GdVO4 (space group I41/amd)
functional: r2SCAN+U (on a learned potential's structures, which DFT didn't relax again where its forces were small, with any size correction from that potential's own relaxations)
3D migration barrier of interstitial H: 0.602 eV